Simulation summary

| formula | space group | experiment | functional | result |
|---|---|---|---|---|
| FePO4 | P-1, #2 | FePO4 (phase not stated): density = 3.04 g/cm³ | r2SCAN+U | ΔE_hull 0.0 meV atom⁻¹; mass per unit volume 3.21 g cm⁻³ |
| Zn3TeS2 | Cc | - | r2SCAN meta-GGA | ΔE_hull 42 meV atom⁻¹; energy of cohesion 2.90 eV atom⁻¹; mass per unit volume 4.82 g cm⁻³; heat of formation with spin-orbit effects included -0.799 eV atom⁻¹ |
| Cs2CrSe2S | C2/c | - | r2SCAN+rVV10 | ΔE_hull 74 meV atom⁻¹; energy of cohesion 3.40 eV atom⁻¹; mass per unit volume 4.33 g cm⁻³ |
| YAgCl4 | P2/m | - | r2SCAN+rVV10 | ΔE_hull 49 meV atom⁻¹; energy of cohesion 4.11 eV atom⁻¹; mass per unit volume 3.55 g cm⁻³ |